- monoclinic Bi2Sb3GaTe9 in #8: r2SCAN+D3(BJ) conventional cell volume (Z = 2) 985.4 Å³
- cubic Be2C in #225: r2SCAN conventional cell volume 80.68 Å³, number of formula units Z 4, volume per atom 6.723 Å³
- orthorhombic Sn2SiGeSe8 in #47: PBEsol conventional cell volume 299.2 Å³, number of formula units Z 1
- trigonal MoCrN2 in #164: BLYP conventional cell volume 38.21 Å³, number of atoms in the cell 4
- monoclinic TiGd2O5 in #14: HSE06 conventional cell volume (32 atoms) 462.4 Å³
- tetragonal InCuCa2O3S in #129: r2SCAN conventional cell volume (16 atoms) 242.7 Å³, volume per atom 15.17 Å³
- BaSrHgTe3 in Pnma: r2SCAN+rVV10 conventional cell volume (Z = 4) 860.9 Å³
- double perovskite NbLuBa2O6: r2SCAN conventional cell volume 589.7 Å³, number of atoms in the cell 40, volume per atom 14.74 Å³
- monoclinic CsFeO5S in #4: r2SCAN conventional cell volume (16 atoms) 304.2 Å³, volume per atom 19.01 Å³
- KTaO2 in P63/mmc: HSEsol conventional cell volume (8 atoms) 97.36 Å³
- rhombohedral Sn2AsS in #166: PET-OMat-S (machine-learned potential) conventional cell volume (hexagonal axes) 292.8 Å³, number of formula units Z 3
- Cs2Na3LiAsP in Pm: r2SCAN+D3(BJ) conventional cell volume 242.2 Å³, number of formula units Z 1
- Cd3PCl3 in P-3m1: r2SCAN+rVV10 conventional cell volume 358.3 Å³, number of formula units Z 2
- tetragonal AgKF2 in #123: r2SCAN+rVV10 conventional cell volume (4 atoms) 69.88 Å³, volume per atom 17.47 Å³
- NaBiTi2O6 in Fm-3m: r2SCAN conventional cell volume (40 atoms) 462.0 Å³
- hexagonal GaBa4Ge7 in #187: WC conventional cell volume (12 atoms) 328.5 Å³
- rhombohedral KNbB2O6 in #148: r2SCAN conventional cell volume (hexagonal axes, 30 atoms) 376.2 Å³
- Sn in Pm-3m: r2SCAN conventional cell volume (1 atom) 28.57 Å³
- tetragonal TiW3Zr2C6 in #99: PET-OMat-S (machine-learned potential) conventional cell volume (12 atoms) 134.5 Å³
- tetragonal Pd2Ca5Sb in #140: r2SCAN conventional cell volume 892.2 Å³, number of formula units Z 4, volume per atom 27.88 Å³
- orthorhombic AlPS in #62: r2SCAN conventional cell volume 257.9 Å³, number of atoms in the cell 12
- monoclinic NpCr2Li3S6 in #12: r2SCAN conventional cell volume 423.4 Å³, number of formula units Z 2
- tetragonal Ba2C in #129: PBEsol conventional cell volume 269.7 Å³, number of formula units Z 2, volume per atom 44.95 Å³
- Pd3Ag in Pm-3m: PBEsol conventional cell volume 60.03 Å³, number of formula units Z 1